[HSE] zinc-blende ZnSe in F-43m, #216, N–vacancy complex (N_Se–V_Zn) (remark: the host may rearrange around N_Se–v_Zn(+1); the host may rearrange around N_Se–v_Zn(0); N_Se–v_Zn can rearrange into a lower defect): metastable transition level above valence band (+1/0) = 0.82 eV, metastable transition level below conduction band (+1/0) = 1.59 eV
[r²SCAN] wurtzite-stannite Cu2MnSe4Si: highest phonon frequency = 425 cm-1, highest longitudinal phonon frequency at gamma = 421 cm-1, mean phonon frequency = 171 cm-1, Debye temperature of the mean phonon frequency = 329 K, widest phonon gap = 151 cm-1, zero point energy = 31.9 meV/atom
[r²SCAN] B2CuRh5Sc2 in P4/mbm, #127: adsorption energy of CO by r2SCAN = -2.371 eV
[r2SCAN+rVV10] Br2Cl4SeTl2 in I4/mmm, #139: electrons per atom (filled shells, Cl 3p) = 5.3, band centre from the valence band top (filled shells, Cl 3p) = -1.92 eV
[r²SCAN] K2CdCr2O8·2H2O in P-1, #2, 300 K: lattice thermal conductivity = 1.4 W/(m K), isotopically pure lattice thermal conductivity = 1.4 W/(m K), lattice thermal conductivity in 100 nm grains = 1.3 W/(m K), lattice thermal diffusivity = 0.69 mm²/s, isochoric heat capacity = 2.10 MJ/(m³ K)
[r²SCAN] BaCu2In(10-10) in P63/mmc, #194, 3.9 Å slab (remark: doubtful): density of states within about 0.2 eV of the Fermi level = 0.676 states/eV per atom
[r²SCAN] Na6PdSn2 in R-3m, #166: net magnetic moment = 0.00 μB/atom
[HSE] NaSmS2 in R-3m: electronic permittivity = 4.73, refractive index = 2.18, birefringence = 0.255, reflectance below the gap = 0.137, electronic polarisability = 12.6 Å³ per formula unit
[r2SCAN+rVV10] cubic BAs(110)/monoclinic HfSe3(001) interface: work of separation = 0.27 J/m², shortest distance across = 3.47 Å, interface dipole = -0.16 eV
[r2SCAN+rVV10] Cd3Mg2S4Te in I-4m2, #119: highest phonon frequency = 378 cm-1, highest longitudinal phonon frequency at gamma = 377 cm-1, mean phonon frequency = 188 cm-1, Debye temperature of the mean phonon frequency = 360 K, widest phonon gap = 20 cm-1, zero point energy = 34.9 meV/atom
[PBE+D3] HoPt2 in Fd-3m, #227: formation energy = -1.09 eV/atom
[r²SCAN] C6HfMo3Ti2(10-11) in R3m, #160: surface energy = 3.08 J/m2
[r2SCAN+rVV10 with HSE06 band edges] defect chalcopyrite Al2CdTe4, Cd-site vacancy (V_Cd), Δμ at the growth limit of lowest defect ΔH_f: formation energy with Fermi level at valence band top (charge +2) = 1.61 eV, formation energy with Fermi level at valence band top (charge -1) = 2.03 eV, formation energy with Fermi level at valence band top (charge -2) = 3.09 eV
[r2SCAN shifted to the HSE06 gap] YIn(PO4)2 in I-4m2: refractive index at 589 nm (across c) = 1.74, refractive index at 589 nm (along c) = 1.81
[r2SCAN+U+rVV10] MoOF2 in Immm: shear modulus = 44.3 GPa, Young's modulus = 112 GPa, Poisson ratio = 0.27, density = 4.81 g/cm³, hydrostatic bulk modulus = 45.9 GPa, universal anisotropy index = 19
[r²SCAN] Cu3O4Sr in Cmmm, #65, 300 K: lattice thermal conductivity within one 100 nm grain (a) = 6.8 W/(m K), lattice thermal conductivity within one 100 nm grain (b) = 5.8 W/(m K), lattice thermal conductivity within one 100 nm grain (c) = 2.4 W/(m K)
[GGA-PBEsol] MoS6Sr3 in C2/m, #12: density of states within about 0.2 eV of the Fermi level = 0.242 states/eV per atom
[r2SCAN+U] B2FeO4 in P-1, #2: bulk over shear modulus = 2.02, longitudinal sound speed = 8.43 km/s, transverse sound speed = 4.61 km/s, mean sound speed = 5.14 km/s, Debye temperature = 761 K, minimum lattice thermal conductivity = 2.4 W/(m K)
[DD-r2SCANH] SrInAlTeSe3 in Aem2: calculated band gap = 2.61 eV
[r2SCAN+U] InNiO6Sr3 in C2/c, #15: site moments (Ni) = 0.98 μB
[r2SCAN+U and HSE06] Ba2CrO6W in I4/mmm, #139: electronic permittivity = 4.81, ionic permittivity = 19.3, refractive index = 2.19, birefringence = 0.101, reflectance below the gap = 0.140, electronic polarisability = 18.5 Å³ per formula unit
[r²SCAN] Ba3MoN4 in Pbca, #61: static dielectric constant = 15.9
[r²SCAN] Mg2O8SrV2(1 0 1) in I41cd, #110: surface energy = 0.91 J/m2
[r2SCAN+rVV10] AgSbSnTe3 in P21/m, #11: gap slope with pressure = -19.6 meV/GPa, calculated gap slope with log volume = 0.57 eV, calculated least direct gap slope with log volume = 3.96 eV, hydrostatic bulk modulus = 28.9 GPa
[r²SCAN] double perovskite Ca2GaO6Ta: bulk modulus = 185 GPa
[r²SCAN] Cu6PdSn in P-6m2, #187: width of hyperbolic range = 0.00 eV, mean interband ε2 from 800 to 2500 nm = 47
[HSE] D022 Ni3Ta, -1.2% (100) biaxial strain: lowest optical phonon at the zone centre (negative if imaginary) = 169.6 cm⁻¹
[r²SCAN] Bi4FeS7 in C2/m, (31-1) surface, ending in S over Bi, from the bulk band edges: surface ionization energy = 4.44 eV
[r²SCAN] Mg11SrZn in C2/m, #12: states at the Fermi level per eV per atom of its element (Sr 4d) = 1.00, states at the Fermi level per eV per atom of its element (Zn 3d) = 0.004
[r²SCAN] Au3La2Y in Cmmm, #65: states at the Fermi level per eV per atom of its element (La 5d) = 1.02, states at the Fermi level per eV per atom of its element (La 4f) = 0.14, states at the Fermi level per eV per atom of its element (Y 4d) = 0.70, states at the Fermi level per eV per atom of its element (Au 5d) = 0.095
[r2SCAN+SOC] Al2GaMgZn in I4mm, #107: density of states within about 0.4 eV of the Fermi level = 0.212 states/eV per atom
[r2SCAN+rVV10] SiI2Br in C2/m, (110) surface: surface energy = 0.10 J/m2